According to HSE06 hybrid DFT, Be_Si–F_C in 4H-silicon carbide has a binding energy (positive if they attract) (Be_Si(-2) + F_C(+3) → Be_Si–F_C(+1)) of 4.45 eV and a binding energy (positive if they attract) (Be_Si(-2) + F_C(+1) → Be_Si–F_C(-1)) of 2.68 eV. At the HSE06 hybrid DFT level, Al on Zr's site next to Mg on Zr's site in monoclinic ZrO2 (space group P21/c) (remark: the host may rearrange around Al_Zr–Mg_Zr(+2); the host may rearrange around Al_Zr(+1); the host may rearrange around Mg_Zr(+1)) shows a binding energy (positive if they attract) (Al_Zr(+1) + Mg_Zr(+1) → Al_Zr–Mg_Zr(+2)) of 0.87 eV. According to HSE06 hybrid DFT, La_Hf–Sc_Hf in hafnia (HfO2) (space group Pca21) (remark: the host may rearrange around La_Hf–Sc_Hf(0)) has a binding energy (positive if they attract) (La_Hf(0) + Sc_Hf(0) → La_Hf–Sc_Hf(0)) of 1.07 eV.